DFT results

r²SCAN+rVV10 predicts that Al9Pd2Ca3 (Immm) has a unit-cell volume (Z = 2) of 535.4 Å³ and a volume per atom of 19.12 Å³. r2SCAN predicts that HfSi2N4 (Cc) has a cell volume (Z = 4) of 299.0 Å³. PBE predicts that InTi (R-3m) has a unit-cell volume (hexagonal axes) of 120.7 Å³, a number of formula units Z of 3 and a volume per atom of 20.12 Å³. PET-OMat-S (machine-learned potential) predicts that Ni6SiTe2 (I4mm) has a cell volume (18 atoms) of 258.7 Å³. SG4 gives Al8Ga6Ba4SiGe (I-42m) a unit-cell volume of 874.7 Å³, a number of atoms in the cell of 40 and a volume per atom of 21.87 Å³. TPSS gives rock-salt TaC (Fm-3m) a volume of the unit cell of 89.42 Å³ and a number of atoms in the cell of 8. PBEsol gives NaTaO3 (R3c) a cell volume V (hexagonal axes) of 355.7 Å³ and a number of atoms in the cell of 30. MACE-MPA-0 (machine-learned potential) gives Al2Ga5P3Sb4 (R3m) a cell volume (hexagonal axes, 42 atoms) of 1079 Å³. r2SCAN gives Mo4Ni2C (Fd-3m) a unit cell volume of 1418 Å³ and a number of atoms in the cell of 112. PBEsol predicts that SnSi8C (Cm) has a cell volume V (Z = 2) of 377.5 Å³ and a volume per atom of 18.88 Å³. r2SCAN predicts that TcTa2B2 (Pnnm) has a volume of the unit cell (20 atoms) of 237.2 Å³ and a volume per atom of 11.86 Å³. mBEEF gives PbSn4S5 (R-3m) a unit cell volume (hexagonal axes, 30 atoms) of 752.6 Å³. r²SCAN+U predicts that RhBO3 (R-3c) has a volume of the unit cell (hexagonal axes, 30 atoms) of 270.3 Å³. r2SCAN predicts that NaCl-type cesium iodide has a conventional cell volume (8 atoms) of 473.4 Å³ and a volume per atom of 59.17 Å³. GFN1-xTB (tight binding) gives AlB3N3P (P3m1) a conventional cell volume (8 atoms) of 93.67 Å³. PET-OMat-S (machine-learned potential) gives Ga4NPAs2 (R3m) a cell volume V (hexagonal axes, Z = 3) of 478.6 Å³. PET-MAD-S 1.6 (machine-learned potential) predicts that GeSi4 (I41/amd) has a unit cell volume of 412.8 Å³, a number of formula units Z of 4 and a volume per atom of 20.64 Å³. r2SCAN gives NaCoF3 (Pnma) (remark: not the ground state) a cell volume of 232.8 Å³, a number of formula units Z of 4 and a volume per atom of 11.64 Å³. WC predicts that beryllium sulfide (P42/mnm) has a unit cell volume of 119.3 Å³ and a number of atoms in the cell of 8. r2SCAN gives HfMgCa3Si3O12 (Ia-3) a volume of the conventional unit cell (160 atoms) of 1822 Å³. r2SCAN predicts that ordered Ru8Si0.5Ge0.5 (C2/m) has a unit-cell volume (36 atoms) of 491.2 Å³. MACE-MPA-0 (machine-learned potential) predicts that Al3AgFe2 (P4/mmm) has a conventional cell volume (Z = 1) of 78.46 Å³ and a volume per atom of 13.08 Å³. PET-MAD-S 1.6 (machine-learned potential) predicts that AlGa3Sb4 (Amm2) has a volume of the conventional unit cell of 465.3 Å³ and a number of formula units Z of 2. r2SCAN predicts that AuPt4Fe5 (P4/mmm) has a volume of the conventional unit cell (10 atoms) of 141.1 Å³. r2SCAN predicts that SnNa2Se3 (C2/m) has a cell volume V of 588.7 Å³, a number of atoms in the cell of 24 and a volume per atom of 24.53 Å³. SevenNet-l3i5 (machine-learned potential) gives MoZrSi4 (P2) a unit-cell volume (Z = 3) of 270.2 Å³. r2SCAN predicts that Ge2TeSe (R-3m) has a volume of the conventional unit cell (hexagonal axes) of 292.6 Å³ and a number of formula units Z of 3. r2SCAN predicts that IrTa2B2 (P4/mbm) has a volume of the unit cell of 119.3 Å³, a number of atoms in the cell of 10 and a volume per atom of 11.93 Å³. PET-OMat-S (machine-learned potential) predicts that CoPt7 (Fm-3m) has a cell volume V of 485.3 Å³ and a number of formula units Z of 4. PBEsol gives CuPdHf2 (P4/mmm) a unit-cell volume of 68.07 Å³, a number of formula units Z of 1 and a volume per atom of 17.02 Å³. r2SCAN predicts that Fe2RuOsP4 (Pm) has a cell volume (Z = 1) of 98.97 Å³ and a volume per atom of 12.37 Å³. PBEsol predicts that W3Li4Na2O12 (P-1) has a unit-cell volume of 634.1 Å³ and a number of atoms in the cell of 42.